First-principles data

Sr2Au3Ga4Ge in P-4m2 was studied in r²SCAN, where its interband ε_2 at 3 eV equals 9.8 and its interband ε_2 at 5 eV equals 5.4. Within r²SCAN, MgPdY4Zn2 in R-3m, #166 is found to have an interband ε_2 at 0.5 eV of 79, an interband ε_2 at 0.75 eV of 43, an interband ε_2 at 1 eV of 26, an interband ε_2 at 1.25 eV of 19, an interband ε_2 at 1.5 eV of 15 and an interband ε_2 at 2 eV of 15. VNiRuRh in Pmmm was studied in r²SCAN, where its interband ε_2 at 3 eV equals 27 and its interband ε_2 at 5 eV equals 7.0. Within r²SCAN, InSr3Zn2 in P4/mmm, #123 is found to have an interband ε_2 at 3 eV of 4.1 and an interband ε_2 at 5 eV of 4.7. Within r²SCAN, B5Pd14Y2 in I41/amd, #141 is found to have an interband ε_2 at 3 eV of 14 and an interband ε_2 at 5 eV of 6.8. GaMg3Zn in P1, #1 was studied in r²SCAN, where its interband ε_2 at 3 eV equals 7.8 and its interband ε_2 at 5 eV equals 1.4. Ca3N8Ta3Zr in R-3m, #166 was studied in r²SCAN, where its interband ε_2 at 0.5 eV equals 11, its interband ε_2 at 0.75 eV equals 2.0, its interband ε_2 at 1 eV equals 0.75, its interband ε_2 at 1.25 eV equals 1.9, its interband ε_2 at 1.5 eV equals 0.38 and its interband ε_2 at 2 eV equals 0.26. CaIn in Cmmm was studied in r²SCAN, where its interband ε_2 at 3 eV equals 8.2 and its interband ε_2 at 5 eV equals 4.9.